Task: estimate the HSE06 result for In-site Ni (Ni_In) in In–Ga–Zn–O glass (14.3 at.% In, 14.3 at.% Ga, 14.3 at.% Zn and 57.1 at.% O) (avg. over sites) (remark: this method missed its lab check; a learned potential made the glass).
Answer: vertical level above valence band (charge +1 to 0) 2.01 eV, vertical level below conduction band (charge +1 to 0) 0.72 eV, vertical level above valence band (charge -1 to 0) 0.32 eV and vertical level below conduction band (charge -1 to 0) 2.41 eV

Q: What does HSE06 give for a Cl interstitial defect (Cl_i) in W–O glass (25 at.% W and 75 at.% O) (avg. over sites) (remark: this method missed its lab check; a learned potential made the glass; only 2 of 6 sites gave a value)?
A: The vertical level above valence band (charge 0 to +1) is -0.54 eV and the vertical level below conduction band (charge 0 to +1) is 4.30 eV.

Q: What does HSE06 give for Ta-site Y (Y_Ta) in Ta–O glass (28.6 at.% Ta and 71.4 at.% O) (avg. over sites) (remark: this method missed its lab check; a learned potential made the glass; only 1 of 6 sites gave a value)?
A: The vertical level above valence band (charge -2 to -1) is 0.20 eV and the vertical level below conduction band (charge -2 to -1) is 4.69 eV.

Q: What does HSE06 give for electrons trapped by the film itself in amorphous Ga2O3 (mean over sites) (remark: this method missed its lab check; a learned potential made the glass)?
A: The vertical level above valence band (charge -2 to -1) is 1.72 eV and the vertical level below conduction band (charge -2 to -1) is 2.03 eV.

Task: estimate the HSE06 result for Si-site Fe (Fe_Si) in Na–Si–O glass (22.2 at.% Na, 22.2 at.% Si and 55.6 at.% O) (avg. over sites) (remark: this method missed its lab check; a learned potential made the glass; HSE06 spreads holes too much in silica).
Answer: vertical level above valence band (charge +1 to 0) 2.67 eV, vertical level below conduction band (charge +1 to 0) 2.55 eV, vertical level above valence band (charge 0 to -1) 3.67 eV, vertical level below conduction band (charge 0 to -1) 1.54 eV, vertical level above valence band (charge -1 to 0) 0.37 eV and vertical level below conduction band (charge -1 to 0) 4.85 eV